Simulation summary

Crystal & Space group & Theory & Remark & Result \\
\hline
pyrochlore In$_2$Ge$_2$O$_7$ & - & r2SCAN & - & density 7.00 g/cm³; energy above competing phases -8 meV/atom; cohesive energy 4.79 eV/atom \\
SrMgPt & #62 & r2SCAN & - & elastic constant (C44) 39.5 GPa; elastic constant (C55) 24.8 GPa; elastic constant (C66) 31.7 GPa \\
CaLaZnIn & #216 & r2SCAN & metallic, and in good metals electrons carry most of the heat & electronic thermal conductivity by Wiedemann Franz at 300 K 24 W/(m K); bulk over shear modulus 1.60; longitudinal sound speed 3.94 km/s; transverse sound speed 2.30 km/s; mean sound speed 2.55 km/s; Debye temperature 251 K; minimum lattice thermal conductivity 0.52 W/(m K) \\
face-centered cubic Al (110) deposited on trirutile-type MgTa$_2$O$_6$ (101) & - & r2SCAN+rVV10 & - & shortest distance across 1.78 Å; interface dipole 0.26 eV \\
BaPd$_2$Ge$_2$ & #63 & r2SCAN & - & reflectance (450 nm) 40 %; reflectance (550 nm) 45 %; reflectance (633 nm) 52 %; reflectance (650 nm) 53 % \\
MgBiSbF$_{12}$ & #1 & LDA & - & computed smallest direct gap 2.831 eV \\
Ta$_4$Nb$_2$C$_5$ & #12 & r2SCAN & - & colour CIELAB (L*) 81; colour CIELAB (a*) -1; colour CIELAB (b*) 6; colour CIELAB (C*) 6 \\
Al7Te10 & R32 & r2SCAN and r2SCAN+rVV10 & signs depend on the cell's orientation & Pockels coefficient (r11) -0.76 pm/V; Pockels coefficient (r41) -0.29 pm/V \\